Formula & Space group & Case & Theory & Phononic part of the thermal conductivity for heat flow along the crystallographic a axis [W m⁻¹ K⁻¹] & Lattice thermal conductivity along [010] [W m⁻¹ K⁻¹] & Lattice thermal conductivity along the c axis [W m⁻¹ K⁻¹] \\
\hline
La2B4O9 & No. 2 & calculated at 300 K & DFT (r2SCAN) & 6.5 & 5.2 & 5.7 \\